DFT results

crystal & theory & remark & result \\
\hline
LaAl$_{0.75}$Sc$_{0.25}$O$_3$–LaAlO$_3$ heterointerface, pseudomorphic on LaAl$_{0.75}$Sc$_{0.25}$O$_3$(001) & a dielectric-dependent hybrid + spin-orbit coupling & - & valence band offset of LaAl$_{0.75}$Sc$_{0.25}$O$_3$ with respect to LaAlO$_3$ -0.073 eV; calculated band gap of LaAl$_{0.75}$Sc$_{0.25}$O$_3$ 5.934 eV; calculated band gap of LaAlO$_3$ 5.466 eV \\
KTaO3/AgNbO3 on SrTiO3(001) & a dielectric-dependent hybrid + spin-orbit coupling & - & valence band offset of KTaO$_3$ with respect to AgNbO$_3$ -1.104 eV; calculated band gap of KTaO$_3$ 3.854 eV; calculated band gap of AgNbO$_3$ 2.178 eV \\
Cd$_{0.1875}$Zn$_{0.8125}$O–ZnO heterointerface, pseudomorphic on ZnO(0001) & HSE06 + spin-orbit coupling & this method failed a lab check: barrier for holes & valence band offset of Cd$_{0.1875}$Zn$_{0.8125}$O with respect to ZnO 0.107 eV \\
GaSb–Hg$_{0.1875}$Zn$_{0.8125}$Te heterointerface, pseudomorphic on GaSb(110) & HSE06 + spin-orbit coupling & - & valence band offset of GaSb with respect to Hg$_{0.1875}$Zn$_{0.8125}$Te 0.540 eV; calculated band gap of GaSb 0.593 eV; calculated band gap of Hg$_{0.1875}$Zn$_{0.8125}$Te 1.453 eV \\
In0.625Al0.375P/ZnSe on GaAs(110) & HSE06 + spin-orbit coupling & - & valence band offset of In$_{0.625}$Al$_{0.375}$P with respect to ZnSe 0.377 eV; calculated band gap of In$_{0.625}$Al$_{0.375}$P 2.08 eV; calculated band gap of ZnSe 2.32 eV \\
Sr$_{0.5}$Ca$_{0.5}$Zr$_{0.25}$Sn$_{0.75}$O$_3$–SrSnO$_3$ heterointerface, pseudomorphic on SrSnO$_3$(001) & a dielectric-dependent hybrid + spin-orbit coupling & - & valence band offset of Sr$_{0.5}$Ca$_{0.5}$Zr$_{0.25}$Sn$_{0.75}$O$_3$ with respect to SrSnO$_3$ -0.015 eV; calculated band gap of Sr$_{0.5}$Ca$_{0.5}$Zr$_{0.25}$Sn$_{0.75}$O$_3$ 5.387 eV; calculated band gap of SrSnO$_3$ 4.281 eV \\
β-Ga$_2$O$_3$–β-Al$_{0.25}$In$_{0.25}$Ga$_{1.5}$O$_3$ heterointerface, pseudomorphic on β-Ga$_2$O$_3$(001) & a dielectric-dependent hybrid + spin-orbit coupling & this method failed a lab check: barrier for holes & valence band offset of β-Ga$_2$O$_3$ with respect to β-Al$_{0.25}$In$_{0.25}$Ga$_{1.5}$O$_3$ -0.007 eV \\
β-Al1.25Ga0.75O3/β-Al0.75Ga1.25O3 on β-Ga2O3(010) & a dielectric-dependent hybrid + spin-orbit coupling & this method failed a lab check: barrier for holes & valence band offset of β-Al$_{1.25}$Ga$_{0.75}$O$_3$ with respect to β-Al$_{0.75}$Ga$_{1.25}$O$_3$ -0.069 eV \\
KTa0.5Sb0.5O3/PbHf0.5Ti0.5O3 on La0.5Y0.5ScO3(001) & a dielectric-dependent hybrid + spin-orbit coupling & - & valence band offset of KTa$_{0.5}$Sb$_{0.5}$O$_3$ with respect to PbHf$_{0.5}$Ti$_{0.5}$O$_3$ -1.40 eV; calculated band gap of KTa$_{0.5}$Sb$_{0.5}$O$_3$ 4.91 eV; calculated band gap of PbHf$_{0.5}$Ti$_{0.5}$O$_3$ 3.26 eV \\
β-AlGaO3/β-Ga2O3 on β-Al1.5In0.25Ga0.25O3(010) & a dielectric-dependent hybrid + spin-orbit coupling & this method failed a lab check: barrier for holes & valence band offset of β-AlGaO$_3$ with respect to β-Ga$_2$O$_3$ -0.011 eV \\
GaN/Al0.125Ga0.875N on GaN(10−10) & HSE06 + spin-orbit coupling & this method failed a lab check: barrier for holes & valence band offset of GaN with respect to Al$_{0.125}$Ga$_{0.875}$N 0.071 eV \\
β-Al0.25Ga1.75O3/β-Ga2O3 on β-Al0.25In0.25Ga1.5O3(001) & a dielectric-dependent hybrid + spin-orbit coupling & this method failed a lab check: barrier for holes & valence band offset of β-Al$_{0.25}$Ga$_{1.75}$O$_3$ with respect to β-Ga$_2$O$_3$ 0.014 eV \\
Si$_{0.0625}$Ge$_{0.9375}$–GaAs heterointerface, pseudomorphic on GaAs(110) & HSE06 + spin-orbit coupling & - & valence band offset of Si$_{0.0625}$Ge$_{0.9375}$ with respect to GaAs 0.537 eV; calculated band gap of Si$_{0.0625}$Ge$_{0.9375}$ 0.736 eV; calculated band gap of GaAs 1.304 eV \\
Sr0.5Pb0.5TiO3/NaNbO3 on KTa0.5Nb0.5O3(001) & a dielectric-dependent hybrid + spin-orbit coupling & - & valence band offset of Sr$_{0.5}$Pb$_{0.5}$TiO$_3$ with respect to NaNbO$_3$ 0.870 eV; calculated band gap of Sr$_{0.5}$Pb$_{0.5}$TiO$_3$ 2.620 eV; calculated band gap of NaNbO$_3$ 3.141 eV \\
InAs–In$_{0.25}$Al$_{0.75}$As$_{0.5625}$Sb$_{0.4375}$ heterointerface, pseudomorphic on In$_{0.75}$Al$_{0.25}$As(001) & HSE06 + spin-orbit coupling & - & valence band offset of InAs with respect to In$_{0.25}$Al$_{0.75}$As$_{0.5625}$Sb$_{0.4375}$ 0.0397 eV; calculated band gap of InAs 0.316 eV \\
ZnO–Mg$_{0.3125}$Zn$_{0.6875}$O heterointerface, pseudomorphic on Cd$_{0.125}$Zn$_{0.875}$O(0001) & HSE06 + spin-orbit coupling & this method failed a lab check: barrier for holes & valence band offset of ZnO with respect to Mg$_{0.3125}$Zn$_{0.6875}$O 0.274 eV \\